DFT results

## Cs2FeO4 (space group Pnma)
r²SCAN+U shifted to the HSE06 gap results
n<sub>a</sub>(589 nm): 1.95
RI at 589 nm (along b): 1.95
refractive index along the c axis at 589 nm: 1.94